At the r2SCAN+rVV10 level, alpha-MnTe shows a cell volume (Z = 2) of 96.12 Å³ and a volume per atom of 24.03 Å³.